Simulation summary

Calculations on La₃AlGe₂ (lanthanum aluminum germanide) (Pnma) with r2SCAN yield a Néel temperature T_N of 99 K, a mean-field estimate of the ordering temperature of 229 K, an asymptotic Curie temperature of 205 K and a bandwidth of the spin-wave dispersion of 357 meV.

With r2SCAN, we obtain for intermetallic VZn (P4/mmm) (remark: The state that began with all its spins parallel has lost its moments, and lies 176 meV per spin above this order in r2SCAN, which is far less than parallel spins do in the model. So its spins don't follow the model, and none of these values can be relied on) a Néel temperature T_N of 1180 K, a mean-field estimate of the ordering temperature of 1550 K, an asymptotic Curie temperature of -1340 K, a bandwidth of the spin-wave dispersion of 530 meV and a maximum magnon velocity v_max of 120 km s⁻¹.

Calculations on CaCo₄O₈ (calcium cobalt oxide) (C2/m) with r2SCAN+U yield a Néel temperature T_N of 27 K, a mean-field estimate of the ordering temperature of 137 K, an asymptotic Curie temperature of -72 K, a bandwidth of the spin-wave dispersion of 64 meV, a maximum magnon velocity v_max of 12 km s⁻¹ and a slowest spin-wave velocity v_sw of 6.1 km s⁻¹.

With r2SCAN, we obtain for SrOsTeO6 (P312) a Néel temperature T_N of 507 K, a mean-field estimate of the ordering temperature of 917 K, an asymptotic Curie temperature of 917 K and a bandwidth of the spin-wave dispersion of 316 meV.

With r2SCAN+U, we obtain for Rb₃FeF₆ (rubidium iron fluoride) (Fm3̄m) a Néel temperature T_N of 1.1 K, a mean-field estimate of the ordering temperature of 1.6 K, an asymptotic Curie temperature of -1.6 K and a bandwidth of the spin-wave dispersion of 0.16 meV.

Calculations on Ba2PaOsO8 (P-1) with r2SCAN yield a Néel temperature T_N of 24 K, a mean-field estimate of the ordering temperature of 90 K, an asymptotic Curie temperature of -90 K, a bandwidth of the spin-wave dispersion of 47 meV, a maximum magnon velocity v_max of 46 km s⁻¹ and a slowest spin-wave velocity v_sw of 3.9 km s⁻¹.

Calculations on RbKAgF₆ (rubidium potassium silver fluoride) (Cm) with r2SCAN yield a Néel temperature T_N of 3.4 K, a mean-field estimate of the ordering temperature of 8.4 K, an asymptotic Curie temperature of -9.5 K, a bandwidth of the spin-wave dispersion of 4.6 meV and a maximum magnon velocity v_max of 3.7 km s⁻¹.

Calculations on RbRuCl₆ (rubidium ruthenium chloride) (R3̄m) with r2SCAN+rVV10 yield a Néel temperature T_N of 69 K, a mean-field estimate of the ordering temperature of 96 K, an asymptotic Curie temperature of -101 K, a bandwidth of the spin-wave dispersion of 18 meV and a maximum magnon velocity v_max of 9.1 km s⁻¹.

With r2SCAN, we obtain for β-MnS (F-43m) a Néel temperature T_N of 135 K, a mean-field estimate of the ordering temperature of 366 K, an asymptotic Curie temperature of -1050 K and a bandwidth of the spin-wave dispersion of 57 meV. In the lab, it shows a Néel temperature of 100 K (β, zincblende) and a Curie-Weiss temperature of -982 K (β).

Calculations on CaMnF₅ (calcium manganese fluoride) (C2/c) with r2SCAN+U yield a Néel temperature T_N of 13 K, a mean-field estimate of the ordering temperature of 84 K, an asymptotic Curie temperature of -82 K, a bandwidth of the spin-wave dispersion of 11 meV, a maximum magnon velocity v_max of 6.4 km s⁻¹ and a slowest spin-wave velocity v_sw of 0.31 km s⁻¹.

Calculations on AgFeF₄ (silver iron fluoride) (Pmna) with r2SCAN+U yield a Néel temperature T_N of 112 K, a mean-field estimate of the ordering temperature of 277 K, an asymptotic Curie temperature of -289 K, a bandwidth of the spin-wave dispersion of 28 meV and a maximum magnon velocity v_max of 12 km s⁻¹.

Calculations on Fe₂P₂O₇·2H₂O (P2₁/c) with r2SCAN+U yield a Néel temperature T_N of 11 K, a mean-field estimate of the ordering temperature of 24 K, an asymptotic Curie temperature of 12 K, a bandwidth of the spin-wave dispersion of 5.6 meV, a maximum magnon velocity v_max of 0.64 km s⁻¹ and a slowest spin-wave velocity v_sw of 0.28 km s⁻¹.

With r2SCAN, we obtain for AgMgZnF₆ (silver magnesium zinc fluoride) (C2/c) a Néel temperature T_N of 10 K, a mean-field estimate of the ordering temperature of 16 K, an asymptotic Curie temperature of -6.6 K, a bandwidth of the spin-wave dispersion of 11 meV, a maximum magnon velocity v_max of 6.1 km s⁻¹ and a slowest spin-wave velocity v_sw of 2.6 km s⁻¹.

Calculations on Mg2MnWO6 (R3) with r2SCAN+U yield a Néel temperature T_N of 4.8 K, a mean-field estimate of the ordering temperature of 6.8 K, an asymptotic Curie temperature of -13 K, a bandwidth of the spin-wave dispersion of 1.0 meV, a maximum magnon velocity v_max of 0.74 km s⁻¹ and a slowest spin-wave velocity v_sw of 0.25 km s⁻¹.

Calculations on MgCrF₆ (magnesium chromium fluoride) (P312) with r2SCAN+U yield a Néel temperature T_N of 2.6 K, a mean-field estimate of the ordering temperature of 3.5 K, an asymptotic Curie temperature of 0.29 K, a bandwidth of the spin-wave dispersion of 1.1 meV and a maximum magnon velocity v_max of 0.28 km s⁻¹.

Calculations on CsTi₂Cl₇ (cesium titanium chloride) (P2/c) with r2SCAN+U+rVV10 yield a Néel temperature T_N of 5.3 K, a mean-field estimate of the ordering temperature of 24 K, an asymptotic Curie temperature of 0.28 K, a bandwidth of the spin-wave dispersion of 17 meV and a maximum magnon velocity v_max of 4.0 km s⁻¹.

With r2SCAN+U, we obtain for Ca₂MnTiO₆ (calcium manganese titanium oxide) (P2₁/c) a Néel temperature T_N of 9.5 K, a mean-field estimate of the ordering temperature of 21 K, an asymptotic Curie temperature of -58 K, a bandwidth of the spin-wave dispersion of 6.9 meV and a maximum magnon velocity v_max of 3.9 km s⁻¹.

Calculations on intermetallic Zr₅Fe₄Ag (P4/mmm) with r2SCAN (remark: With all its spins parallel, the crystal lies 3.3 meV per spin above this order in r2SCAN, which is far less than in the model. So its spins don't follow the model, and none of these values can be relied on) yield a Néel temperature T_N of 500 K, a mean-field estimate of the ordering temperature of 745 K and an asymptotic Curie temperature of 611 K.

Calculations on CrSbSe (P2₁/c) with r2SCAN yield a Néel temperature T_N of 173 K, a mean-field estimate of the ordering temperature of 241 K, an asymptotic Curie temperature of 176 K, a bandwidth of the spin-wave dispersion of 88 meV, a maximum magnon velocity v_max of 7.9 km s⁻¹ and a slowest spin-wave velocity v_sw of 4.3 km s⁻¹.

Calculations on Cs₃Gd₂Cl₉ (cesium gadolinium chloride) (R3̄c) with r2SCAN+rVV10 yield a Néel temperature T_N of 0.15 K, a mean-field estimate of the ordering temperature of 3.1 K, an asymptotic Curie temperature of -3.1 K, a bandwidth of the spin-wave dispersion of 0.083 meV, a maximum magnon velocity v_max of 0.042 km s⁻¹ and a slowest spin-wave velocity v_sw of 0.02 km s⁻¹.

With r2SCAN, we obtain for Sc2HfFe (Cmcm) a Néel temperature T_N of 528 K, a mean-field estimate of the ordering temperature of 681 K, a bandwidth of the spin-wave dispersion of 241 meV and a slowest spin-wave velocity v_sw of 43 km s⁻¹.

With r2SCAN+U, we obtain for LiCoSO₅H (P2₁/c) a Néel temperature T_N of 36 K, a mean-field estimate of the ordering temperature of 84 K, an asymptotic Curie temperature of -52 K, a bandwidth of the spin-wave dispersion of 17 meV and a maximum magnon velocity v_max of 5.7 km s⁻¹.

Calculations on BaMnBr₄ (barium manganese bromide) (I4₁/amd) with r2SCAN+U+rVV10 yield a Néel temperature T_N of 2.9 K, a mean-field estimate of the ordering temperature of 3.8 K, an asymptotic Curie temperature of -3.8 K and a bandwidth of the spin-wave dispersion of 0.40 meV.

With r2SCAN, we obtain for NiPSe₃ (nickel phosphorus triselenide) (R3̄) a Néel temperature T_N of 118 K, a mean-field estimate of the ordering temperature of 218 K, an asymptotic Curie temperature of -155 K and a maximum magnon velocity v_max of 45 km s⁻¹. As measured, NiPSe3 (C2/m) has a Néel temperature of 206 K.